First-principles data

We ran r²SCAN+rVV10 on BaLaMn2Se5 [P4/mmm] and found that its interband imaginary permittivity ε″ at 3 eV is 8.0 and its interband imaginary permittivity ε″ at 5 eV is 7.6.